Computed values

formula & symmetry & method & result \\
\hline
Nb3Rh & Pm-3n & SCAN+rVV10 & cell volume V (Z = 2) 134.4 Å³ \\
hafnium niobium nickel silicide (HfNbNiSi₃) & Amm2, #38 & MACE-MPA-0 (machine-learned potential) & cell volume V 184.5 Å³; number of formula units Z 2; volume per atom 15.37 Å³ \\
gallium aluminum oxide (GaAlO₃) & R3, #146 & SevenNet-0 (machine-learned potential) & cell volume V (hexagonal axes) 293.7 Å³; number of formula units Z 6 \\
Zr₃Cu₆Ga₅ intermetallic & Immm, #71 & DFT-r2SCAN & cell volume V 420.3 Å³; number of formula units Z 2 \\
titanium sulfide (Ti₁₅S₂₈) & R32, #155 & r2SCAN+rVV10 & cell volume V (hexagonal axes) 2519 Å³; number of formula units Z 3 \\
indium gallium telluride (In₃GaTe₄) & Pm, #6 & PBE+D3(BJ) & cell volume V 267.4 Å³; number of formula units Z 1 \\
HgFe5O8 & I-4m2 & PBE+U & cell volume V (28 atoms) 336.0 Å³ \\
Cs₂CF₆ & P4̄, #81 & DFT-r2SCAN & cell volume V 193.5 Å³; number of formula units Z 1 \\
yttrium titanium boride (YTiB₄) & Pbam, #55 & DFT-r2SCAN & cell volume V 254.4 Å³; number of atoms in the cell 24; volume per atom 10.60 Å³ \\
CoPtPdNi intermetallic & Pmmm, #47 & DFT-PBE & cell volume V 53.59 Å³; number of atoms in the cell 4 \\
Ga₃NAs₂ & P3m1, #156 & DFT-r2SCAN & cell volume V 225.1 Å³; number of formula units Z 2; volume per atom 18.76 Å³ \\
zinc telluride (ZnTe) & - & PET-MAD-S 1.6 (machine-learned potential) & cell volume V (8 atoms) 228.3 Å³ \\
CCl₄ & C2/c, #15 & r2SCAN+D3(BJ) & cell volume V (20 atoms) 499.1 Å³; volume per atom 24.95 Å³ \\
Bi2I4O13 & P212121 & r2SCAN+D4 & cell volume V (76 atoms) 1183 Å³ \\
Ti2Ni3Cu3 & R32 & DFT-r2SCAN & cell volume V (hexagonal axes) 292.3 Å³; number of atoms in the cell 24; volume per atom 12.18 Å³ \\
Cu₃ZnAl₂ intermetallic & Imma, #74 & MACE-MPA-0 (machine-learned potential) & cell volume V (24 atoms) 314.1 Å³; volume per atom 13.09 Å³ \\
MgYPt2 & Fm-3m & DFT-r2SCAN & cell volume V (16 atoms) 299.1 Å³ \\
alpha-BiB3O6 & C2 & LAK & cell volume V 228.4 Å³; number of formula units Z 2 \\
lithium nickel silicide (Li₂NiSi₃) & R3̄m, #166 & DFT-r2SCAN & cell volume V (hexagonal axes, 18 atoms) 242.1 Å³ \\
niobium tungsten oxide (NbWO₄) & Cmmm, #65 & PET-MAD-S 1.6 (machine-learned potential) & cell volume V 136.3 Å³; number of atoms in the cell 12 \\
AgSbTeSe & I-4m2 & SevenNet-l3i5 (machine-learned potential) & cell volume V (16 atoms) 422.7 Å³; volume per atom 26.42 Å³ \\
rock-salt PbS & - & PW91 & cell volume V 215.9 Å³; number of atoms in the cell 8 \\
scandium indium nitride (ScIn₇N₈) & C2/m, #12 & DFT-PBE & cell volume V 411.6 Å³; number of formula units Z 2; volume per atom 12.86 Å³ \\
tungsten chromium molybdenum oxide (W₂CrMoO₁₂) & Amm2, #38 & DFT-PBEsol & cell volume V 435.1 Å³; number of formula units Z 2 \\
erbium nickel carbide (Er₃Ni₂₀C₆) & Fm3̄m, #225 & DFT-PBE & cell volume V (116 atoms) 1211 Å³ \\
Sn₃Zn₂SeTe₄ & R3m, #160 & DFT-PBEsol & cell volume V (hexagonal axes, 30 atoms) 795.9 Å³ \\
Sc₂O₂S & P3̄m1, #164 & DFT-HSE06 & cell volume V (5 atoms) 67.20 Å³ \\
calcium silicide (CaSi) & F4̄3m, #216 & DFT-PBE & cell volume V 315.4 Å³; number of atoms in the cell 8 \\
MgPt₂ intermetallic & I4₁/amd, #141 & DFT-r2SCAN & cell volume V 368.6 Å³; number of atoms in the cell 24 \\
EuIrGa intermetallic & Pnma, #62 & DFT-r2SCAN & cell volume V (12 atoms) 240.4 Å³ \\
Ag2Ga2SeSTe2 & C2 & WC & cell volume V (16 atoms) 419.3 Å³ \\
niobium ruthenium boride (Nb₂RuB₂) & P4/mnc, #128 & DFT-PBEsol & cell volume V 233.0 Å³; number of atoms in the cell 20 \\